Sc8Co6GaGe (space group No. 139) | r2SCAN meta-GGA (remark: doubtful: it includes the strain energy of another functional's geometry) | E_mix (ref. Sc4Co3Ga and Sc4Co3Ge, both P4/mmm) -5.706 meV/atom
NaYCoWO6 (space group No. 4), Y_W^{0} defect, 40-atom simulation cell | r2SCAN meta-GGA | average outward breathing displacement of the defect's nearest neighbours 0.265 Å | maximum host-atom displacement Δr_max 0.401 Å
Cs2CaCrBr6 (space group No. 12) | r2SCAN+U+rVV10 shifted to the HSE06 gap | photon energy at which the direct absorption coefficient reaches 1 μm⁻¹ 2.96 eV | computed onset energy in excess of the band gap E_g 0.07 eV | photon energy at which the direct absorption coefficient reaches 10 μm⁻¹ 6.27 eV | direct-transition absorption coefficient α(589 nm) 0.00 per μm | theoretical maximum power conversion efficiency of a 0.5 μm thick solar cell from direct absorption 2.3 %
amorphous Ge–As–Se (42 at.% Ge, 13 at.% As and 45 at.% Se) | r2SCAN with HSE06's shift (remark: a learned potential made the glass; this method failed a lab check: Tauc gap, between like materials) | computed Tauc gap energy E_T 0.947 eV
AgZnGaS3 (space group Cm), S vacancy, site 2a at 0.5 0 0.7 | HSE06 hybrid DFT (remark: further charges may be stable) | (+2/0) charge transition level above the VBM 0.45 eV | (+2/0) charge transition level below the CBM 1.48 eV
VMn4Ga (space group C2/m) | r2SCAN + SOC | magnetic anisotropy constant K 0.44 MJ/m³ | magneto-crystalline anisotropy energy E_MCA 0.047 meV per magnetic atom
P-6m2 WC(11-20) on P-31m CdAs2O6(10-10) | r2SCAN+rVV10 (remark: this method failed a lab check: work of separation) | work of interfacial separation 3.45 J/m2
Ca2AgSb2 (space group No. 12) | r2SCAN+rVV10 | density of states at the Fermi level with spin-orbit coupling 0.09 per eV per atom
TlIn2I3 (space group P-3m1), (21-32) surface | r2SCAN+rVV10 | surface energy per unit area 0.23 J/m2
ZnSe2O5 (space group No. 60) | HSE06 hybrid DFT | ε_∞ 3.64 | n 1.91 | linear birefringence 0.040 | sub-bandgap reflectance 0.098 | electronic contribution to the polarizability 12.0 Å³ per formula unit
C18H15NO5 (space group No. 9) | HSE06 hybrid DFT | computed E_g 4.12 eV
In2GaTe3 (space group No. 164) | PET-MAD-S 1.6 (machine-learned potential) | wavenumber of the lowest-lying optical phonon at the Brillouin zone centre (negative if imaginary) 61.06 cm-1
YZrAs (space group I4/mmm), (103) surface, ending in half a plane of Zr over As | r2SCAN meta-GGA | E_vac − E_F 3.65 eV
CoPtSi (space group No. 216) | DFT (PBEsol) | c44 60.58 GPa | ν_H 0.342 | longitudinal sound velocity v_l (polycrystalline) 5.316 km/s | v_t (polycrystal) 2.608 km/s | θ_D from the mean sound velocity 366.3 K
CsZnMoF6 (space group No. 74) | r2SCAN+U | hole effective mass along the b axis 1.5 m0 | effective mass of holes in the a direction 21 m0
cubic Th3P4-type Ti3N4 | r2SCAN meta-GGA | crystal density 5.19 g cm⁻³ | formation energy ΔE_cp relative to the most competing phases 230 meV/atom | cohesion energy 6.22 eV/atom
CrSnSe3 (space group P21/m) | r2SCAN + SOC | orbital moment μ_L of Sn for b-axis magnetisation -0.002 Bohr magnetons
Co3Si (space group No. 221), ε_biax = +1.5% in the (111) plane, all other strains zero | DFT (PBEsol) (remark: without LO-TO splitting) | highest phonon wavenumber at q = 0 (without LO–TO splitting) 334 cm-1
HgS (space group No. 15) | HSE06 hybrid DFT | computed E_g 2.56 eV; vs experiment: HgS (α, P3121): band gap = 2.03 eV (direct)
ScNbS4 (space group No. 12) | r2SCAN + SOC (remark: The undoped crystal's own electrons and holes change the coefficient by 10 μV/K or more up to 10²⁰ per cm³ at 300 K, up to 10²⁰ at 600 K and up to 10²⁰ at 900 K, and the second set's often at heavier doping and lower temperature too. Those values, of which some even have their sign reversed, hang on the gap, and on giving electrons and holes the same relaxation time. r2SCAN usually makes a gap too narrow. HSE06 gives these bands a gap of 0.32 eV) | S_undoped(300 K) with DOS scattering -54 μV/K | S_undoped(600 K) with DOS scattering -32 μV/K | S_undoped(900 K) with DOS scattering -31 μV/K
Li3Mg5PbBi3 (space group No. 160) | r2SCAN+rVV10 shifted to the HSE06 gap | refractive index for 589 nm light polarised normal to the c axis 4.43 | n_c(589 nm) 4.40
YCuMnGe2 (space group I-4m2), neutral Mn vacancy, 25-atom cell, from the pure elements | r2SCAN meta-GGA | defect formation enthalpy ΔH_f 0.76 eV
U2ReGe10 (space group P4/mmm) | r2SCAN meta-GGA | magnetization M 0.00 μ_B/atom
Pd2BiSbAs2 (space group P21) | HSE06 hybrid DFT | D(E) averaged from about 0.4 eV below to about 0.4 eV above E_F 0.261 states/eV per atom